Computed values

| Compound | Space group | System | Theory | Volume [Å³/atom] |
|---|---|---|---|---|
| Mg3Pd4 | R-3 | - | DFT-r2SCAN | 15.5 |
| PtAuGa4 | P4/mmm | - | DFT-r2SCAN | 18.1 |
| Na3BiO3 | I-43m | - | DFT-r2SCAN | 15.8 |
| CdYCu | P-62m | - | OFR2 | 20.2 |
| La6MoO12 | R-3 | at 4 gigapascals | DFT-PBEsol | 15.2 |
| HfZr3Se8 | P-4m2 | - | DFT-PBEsol | 23.2 |
| NaTl3Ce2Se6 | C2/m | - | r2SCAN+rVV10 | 29.3 |
| Na5AgP2 | P63/mmc | - | DFT-r2SCAN | 23.5 |